DFT results

rhombohedral Ga₆O₃₂Ti₆Zn₁₁ (space group R3̄m, no. 166)
functional: HSE
magnetic moment: 0.00 μB per formula unit

monoclinic B₆N₄O₄Sr (space group C2, no. 5)
functional: r²SCAN
total magnetic moment per formula unit: 0.00 μB

YNi12B6 (space group R-3m)
functional: r²SCAN
magnetic moment: 0.00 μB per formula unit

CsKCa2Bi2 (space group Pmn21)
functional: r²SCAN+rVV10
total magnetic moment per formula unit: 0.00 μB

rhombohedral Cl₉Rb₃Zr₂ (space group R3̄c, no. 167)
functional: r²SCAN+rVV10
total spin moment per formula unit: 0.00 μB

cubic Ga₁₂Mn (space group Im3̄, no. 204)
functional: GGA-PBEsol
total spin moment per formula unit: 0.43 μB

BaLaZr3Ru2SnS (space group P4/nmm)
functional: r²SCAN
remark: the magnetic order is undecided
net moment: 0.00 μB/formula unit

tetragonal CrIrRh (space group I4mm, no. 107)
functional: r²SCAN
net magnetic moment: 0.00 μB per formula unit